DFT results

C8H12CoN2O4S in Pmc21, No. 26 | r2SCAN+rVV10 | magnetic moment 3.00 μB per formula unit
CoO (cobalt(II) oxide) in P42/mmc, No. 131 | DFT (PBE) (remark: doubtful) | magnetic moment 0.41 μB per formula unit